PtAsS (Pca21)
functional: r2SCAN
imaginary dielectric function ε2 (interband only) at 3 eV: 13
imaginary dielectric function ε2 (interband only) at 5 eV: 10

TaZn2Al (P4/mmm)
functional: r2SCAN
imaginary dielectric function ε2 (interband only) at 0.5 eV: 15
imaginary dielectric function ε2 (interband only) at 0.75 eV: 13
imaginary dielectric function ε2 (interband only) at 1 eV: 9.0
imaginary dielectric function ε2 (interband only) at 1.25 eV: 8.7
imaginary dielectric function ε2 (interband only) at 1.5 eV: 11
imaginary dielectric function ε2 (interband only) at 2 eV: 17

Ca6Zn16N (Im-3m)
functional: r2SCAN
imaginary dielectric function ε2 (interband only) at 3 eV: 9.8
imaginary dielectric function ε2 (interband only) at 5 eV: 4.5

Mn2FeRu (F-43m)
functional: r2SCAN
imaginary dielectric function ε2 (interband only) at 3 eV: 18
imaginary dielectric function ε2 (interband only) at 5 eV: 8.1

BaNiRh2 (R-3m)
functional: r2SCAN
imaginary dielectric function ε2 (interband only) at 0.5 eV: 57
imaginary dielectric function ε2 (interband only) at 0.75 eV: 58
imaginary dielectric function ε2 (interband only) at 1 eV: 47
imaginary dielectric function ε2 (interband only) at 1.25 eV: 35
imaginary dielectric function ε2 (interband only) at 1.5 eV: 25
imaginary dielectric function ε2 (interband only) at 2 eV: 13

MgPtIn2 (Cmcm)
functional: r2SCAN
imaginary dielectric function ε2 (interband only) at 3 eV: 16
imaginary dielectric function ε2 (interband only) at 5 eV: 4.6

BaCaAg2Bi2 (P-3m1)
functional: r²SCAN+rVV10
imaginary dielectric function ε2 (interband only) at 0.5 eV: 4.3
imaginary dielectric function ε2 (interband only) at 0.75 eV: 4.7
imaginary dielectric function ε2 (interband only) at 1 eV: 5.7
imaginary dielectric function ε2 (interband only) at 1.25 eV: 7.7
imaginary dielectric function ε2 (interband only) at 1.5 eV: 12
imaginary dielectric function ε2 (interband only) at 2 eV: 21

Ca3La3YS8 (R-3m)
functional: r²SCAN+rVV10
imaginary dielectric function ε2 (interband only) at 0.5 eV: 1.0
imaginary dielectric function ε2 (interband only) at 0.75 eV: 4.5
imaginary dielectric function ε2 (interband only) at 1 eV: 1.3
imaginary dielectric function ε2 (interband only) at 1.25 eV: 0.62
imaginary dielectric function ε2 (interband only) at 1.5 eV: 0.49
imaginary dielectric function ε2 (interband only) at 2 eV: 1.2

Y2Rh4Ga3 (Cmce)
functional: r2SCAN
imaginary dielectric function ε2 (interband only) at 0.5 eV: 70
imaginary dielectric function ε2 (interband only) at 0.75 eV: 54
imaginary dielectric function ε2 (interband only) at 1 eV: 40
imaginary dielectric function ε2 (interband only) at 1.25 eV: 31
imaginary dielectric function ε2 (interband only) at 1.5 eV: 30
imaginary dielectric function ε2 (interband only) at 2 eV: 23

Ag4ZnIn7 (P-3m1)
functional: r2SCAN
imaginary dielectric function ε2 (interband only) at 3 eV: 7.3
imaginary dielectric function ε2 (interband only) at 5 eV: 1.8

Sc5Pd6In (Immm)
functional: r2SCAN
imaginary dielectric function ε2 (interband only) at 0.5 eV: 107
imaginary dielectric function ε2 (interband only) at 0.75 eV: 47
imaginary dielectric function ε2 (interband only) at 1 eV: 23
imaginary dielectric function ε2 (interband only) at 1.25 eV: 13
imaginary dielectric function ε2 (interband only) at 1.5 eV: 9.5
imaginary dielectric function ε2 (interband only) at 2 eV: 6.2

Zr10Bi3Sb3 (P-62m)
functional: r2SCAN
imaginary dielectric function ε2 (interband only) at 3 eV: 14
imaginary dielectric function ε2 (interband only) at 5 eV: 11

ZrPdGa (P63/mmc)
functional: r2SCAN
imaginary dielectric function ε2 (interband only) at 3 eV: 13
imaginary dielectric function ε2 (interband only) at 5 eV: 9.2

La2Ir3Ge5 (Ibam)
functional: r2SCAN
imaginary dielectric function ε2 (interband only) at 0.5 eV: 56
imaginary dielectric function ε2 (interband only) at 0.75 eV: 29
imaginary dielectric function ε2 (interband only) at 1 eV: 22
imaginary dielectric function ε2 (interband only) at 1.25 eV: 27
imaginary dielectric function ε2 (interband only) at 1.5 eV: 18
imaginary dielectric function ε2 (interband only) at 2 eV: 15

Y3Ag5Al6 (Immm)
functional: r2SCAN
imaginary dielectric function ε2 (interband only) at 0.5 eV: 56
imaginary dielectric function ε2 (interband only) at 0.75 eV: 50
imaginary dielectric function ε2 (interband only) at 1 eV: 42
imaginary dielectric function ε2 (interband only) at 1.25 eV: 30
imaginary dielectric function ε2 (interband only) at 1.5 eV: 27
imaginary dielectric function ε2 (interband only) at 2 eV: 21

Ca2PdCu (P21/m)
functional: r2SCAN
imaginary dielectric function ε2 (interband only) at 0.5 eV: 23
imaginary dielectric function ε2 (interband only) at 0.75 eV: 23
imaginary dielectric function ε2 (interband only) at 1 eV: 24
imaginary dielectric function ε2 (interband only) at 1.25 eV: 21
imaginary dielectric function ε2 (interband only) at 1.5 eV: 16
imaginary dielectric function ε2 (interband only) at 2 eV: 12

Ca3NiGa3 (C2/m)
functional: r2SCAN
imaginary dielectric function ε2 (interband only) at 0.5 eV: 52
imaginary dielectric function ε2 (interband only) at 0.75 eV: 30
imaginary dielectric function ε2 (interband only) at 1 eV: 24
imaginary dielectric function ε2 (interband only) at 1.25 eV: 22
imaginary dielectric function ε2 (interband only) at 1.5 eV: 23
imaginary dielectric function ε2 (interband only) at 2 eV: 14

Ta3H2 (C2/m)
functional: r2SCAN
imaginary dielectric function ε2 (interband only) at 0.5 eV: 33
imaginary dielectric function ε2 (interband only) at 0.75 eV: 29
imaginary dielectric function ε2 (interband only) at 1 eV: 27
imaginary dielectric function ε2 (interband only) at 1.25 eV: 27
imaginary dielectric function ε2 (interband only) at 1.5 eV: 26
imaginary dielectric function ε2 (interband only) at 2 eV: 22

Ta2NiGe (P-1)
functional: r2SCAN
imaginary dielectric function ε2 (interband only) at 3 eV: 17
imaginary dielectric function ε2 (interband only) at 5 eV: 12

Mn2SiB2 (Cmmm)
functional: r2SCAN
imaginary dielectric function ε2 (interband only) at 3 eV: 12
imaginary dielectric function ε2 (interband only) at 5 eV: 9.7

BaLaCu2As2 (P-3m1)
functional: r2SCAN
imaginary dielectric function ε2 (interband only) at 3 eV: 9.1
imaginary dielectric function ε2 (interband only) at 5 eV: 8.2

Ag9Au2Sb (P4/mmm)
functional: r2SCAN
imaginary dielectric function ε2 (interband only) at 0.5 eV: 120
imaginary dielectric function ε2 (interband only) at 0.75 eV: 48
imaginary dielectric function ε2 (interband only) at 1 eV: 37
imaginary dielectric function ε2 (interband only) at 1.25 eV: 22
imaginary dielectric function ε2 (interband only) at 1.5 eV: 11
imaginary dielectric function ε2 (interband only) at 2 eV: 5.4

SrIn5Al (P4/mmm)
functional: r2SCAN
imaginary dielectric function ε2 (interband only) at 3 eV: 10
imaginary dielectric function ε2 (interband only) at 5 eV: 3.1

SmZn2Al2 (I4/mmm)
functional: r2SCAN
imaginary dielectric function ε2 (interband only) at 0.5 eV: 43
imaginary dielectric function ε2 (interband only) at 0.75 eV: 26
imaginary dielectric function ε2 (interband only) at 1 eV: 25
imaginary dielectric function ε2 (interband only) at 1.25 eV: 34
imaginary dielectric function ε2 (interband only) at 1.5 eV: 27
imaginary dielectric function ε2 (interband only) at 2 eV: 24